When Ga substituting for W in SrWO4 (space group C2/c) (1 in 4) is calculated with DFT (PBEsol) (remark: doubtful: it relaxed to a cell whose proportions differ from the given one's by over 8%), the M_tot per cell is 3 Bohr magnetons and the maximum atom-resolved spin moment is 0.563 Bohr magnetons.
When a silicon-on-bismuth substitution in BiKLi6O6 (space group R-3m) (site fraction 1/4) is calculated with DFT (PBEsol), the M_tot per cell is 0.999 Bohr magnetons and the maximum atom-resolved spin moment is 0.124 Bohr magnetons.
When Ir substituting for Al (next to 1 N) in Al6C3N2 (space group R-3m) (1 in 24) is calculated with vdW-DF-cx (remark: doubtful: the moment doesn't fit the electron count, so bands are partly filled on this k-mesh), the M_tot per cell is 0.639 Bohr magnetons and the maximum atom-resolved spin moment is 0.243 Bohr magnetons.
We ran SCAN+rVV10 on a neutral arsenic-on-sulfur antisite defect (site 4 of 4) in AsCuPbS3 (space group Pmn21) (24-atom supercell) and found that its M_tot per cell is 0.942 Bohr magnetons and its maximum atom-resolved spin moment is 0.184 Bohr magnetons.